DFT results

## CaY2Co2Si3O12 in I41/acd
r²SCANh results
total spin moment: 0.00 μB/formula unit

## Na2LiBiO4 in P-1, #2
r²SCAN+rVV10 results
total spin moment: 0.00 μB/formula unit

## CuAsO3 in C2/m, #12
DFT (r2SCAN) results
total spin moment: 0.00 μB/formula unit

## Cr2Nb2C3Si in P3m1
DFT (r2SCAN) results
remark: another spin order may be lower
total spin moment: 3.78 μB/formula unit

## ThPa3C4 in Cmmm, #65
DFT (PBEsol) results
total spin moment: 0.00 μB/formula unit

## Ti8C3N4 in C2/m
DFT (r2SCAN) results
total spin moment: 0.00 μB/formula unit

## Ag13CuIn7Ga7O28 in P3
r²SCANh results
total spin moment: 0.00 μB/formula unit

## MnFe2CoGe2 in P3m1
DFT-LDA results
remark: another spin order may be lower
total spin moment: 4.03 μB/formula unit

## NaBPO4F in P21
DFT (r2SCAN) results
total spin moment: 0.00 μB/formula unit

## potassium trifluoroberyllate (KBeF3) in Pnma, #62
r²SCAN+rVV10 results
total spin moment: 0.00 μB/formula unit

## K2NaCu3P2 in R3m, #160
HSEsol results
total spin moment: 0.00 μB/formula unit

## Pt2SnSb in P-6m2, #187
DFT (r2SCAN) results
total spin moment: 0.00 μB/formula unit